Calculated properties

formula & space group & theory & remark & result \\
\hline
BSiGeAs & P-4 & r2SCAN meta-GGA & - & volume of the conventional unit cell 272.4 Å³; number of formula units Z 4 \\
Pt$_{2}$NiSi & Fmmm & r2SCAN meta-GGA & - & unit-cell volume 425.3 Å³; number of formula units Z 8 \\
3R-MoS$_{2}$ & - & r²SCAN+D3(BJ) & - & volume of the conventional unit cell (hexagonal axes) 160.3 Å³; number of atoms in the cell 9; volume per atom 17.81 Å³ \\
La$_{3}$AuCu$_{2}$ & P4/mmm & r²SCAN+D3(BJ)-ATM & - & volume of the unit cell (Z = 1) 148.7 Å³ \\
Sc2Pt2Zn & C2/m & HSE06 hybrid DFT & - & unit cell volume 181.3 Å³; number of formula units Z 2 \\
Mo10B4AsP & I422 & PET-OMat-S (machine-learned potential) & - & volume of the conventional unit cell 406.2 Å³; number of formula units Z 2; volume per atom 12.69 Å³ \\
Bi2Ni2S5 & P21/m & r²SCAN+rVV10 & - & conventional cell volume 1461 Å³; number of formula units Z 8; volume per atom 20.29 Å³ \\
In$_{4}$GaP$_{3}$As$_{2}$ & R3m & PET-MAD-S 1.6 (machine-learned potential) & - & cell volume V (hexagonal axes, 30 atoms) 770.7 Å³; volume per atom 25.69 Å³ \\
Li$_{2}$SeO$_{4}$ & P2$_{1}$/c & r2SCAN meta-GGA & - & conventional cell volume 358.1 Å³; number of formula units Z 4 \\
La$_{3}$AuAl$_{3}$Si$_{2}$ & P-62m & HSE03 & - & volume of the conventional unit cell (Z = 1) 203.2 Å³; volume per atom 22.58 Å³ \\
Li$_{2}$SnF$_{6}$ & Immm & DFT (PBE) & - & volume of the conventional unit cell (Z = 2) 302.6 Å³ \\
WVN$_{2}$ & P6$_{3}$/mmc & PET-OMat-S (machine-learned potential) & - & volume of the unit cell (Z = 2) 75.42 Å³; volume per atom 9.428 Å³ \\
gamma′-WCo$_{3}$ & - & EAM (force field) & - & unit-cell volume (Z = 1) 49.01 Å³ \\
MnIr2Ge & Fm-3m & DFT (PBEsol) & - & unit cell volume 221.8 Å³; number of formula units Z 4; volume per atom 13.87 Å³ \\
CuAl3O5 & Cm & r2SCAN meta-GGA & - & unit cell volume 517.3 Å³; number of atoms in the cell 54 \\
ScAgSe$_{2}$ & P2$_{1}$2$_{1}$2$_{1}$ & SevenNet-l3i5+D3(BJ) (machine-learned potential) & - & unit cell volume 348.6 Å³; number of formula units Z 4; volume per atom 21.79 Å³ \\
LaYCu$_{2}$In$_{6}$ & Amm2 & PET-MAD-S 1.6 (machine-learned potential) & - & volume of the conventional unit cell (Z = 2) 460.6 Å³ \\
AgAuAl2O4 & P-6m2 & DFT (PBEsol) & - & unit cell volume 88.10 Å³; number of atoms in the cell 8; volume per atom 11.01 Å³ \\
K6BaS4 & P42/nmc & r2SCAN meta-GGA & - & cell volume (22 atoms) 800.8 Å³ \\
PtCu2 & Fd-3m & DFT (PBE) & - & volume of the unit cell 313.5 Å³; number of formula units Z 8 \\
In$_{4}$Ga$_{2}$N$_{3}$As$_{3}$ & P3m1 & r2SCAN meta-GGA & - & unit cell volume (12 atoms) 239.0 Å³ \\
CsNbCl$_{6}$ & R-3 & r2SCAN meta-GGA & doubtful: two programs disagree under PBEsol & unit cell volume (hexagonal axes, Z = 3) 720.5 Å³ \\
BaAlZn2 & Fm-3m & WC & - & unit-cell volume (Z = 4) 362.8 Å³ \\
LiBO2 & Pna21 & DFT (PBEsol) & - & volume of the conventional unit cell 115.0 Å³; number of atoms in the cell 16 \\
MnGa$_{2}$Se$_{4}$ & I-42m & SevenNet-0 (machine-learned potential) & - & cell volume 357.7 Å³; number of atoms in the cell 14 \\
SrLa$_{2}$Cr$_{2}$O$_{7}$ & I4/mmm & r²SCAN+U & - & unit cell volume (Z = 2) 305.8 Å³ \\
Li$_{4}$OBr$_{2}$ & Fmmm & MACE-MPA-0 (machine-learned potential) & - & cell volume V (Z = 4) 436.3 Å³; volume per atom 15.58 Å³ \\
trirutile Al$_{2}$TeO$_{6}$ & - & r2SCAN meta-GGA & - & unit-cell volume 173.2 Å³; number of formula units Z 2; volume per atom 9.620 Å³ \\
Sn$_{8}$W$_{8}$O$_{33}$ & P1 & r²SCAN+U & - & cell volume V 666.4 Å³; number of formula units Z 1 \\
HfZr$_{2}$Ir$_{3}$Sb$_{3}$ & P3m1 & r2SCAN meta-GGA & - & unit cell volume (9 atoms) 189.3 Å³ \\
KLaGeSe$_{4}$ & P2$_{1}$ & DFT (PBE) & - & unit-cell volume 451.6 Å³; number of atoms in the cell 14 \\
LiLuF$_{4}$ & I4$_{1}$/a & revPBE+D3 & - & cell volume (24 atoms) 284.9 Å³ \\